We ran GGA-PBEsol on Ta₅Mo intermetallic (Cmmm) and found that its DOS within ~0.2 eV of E_F is 1.119 states/eV per atom.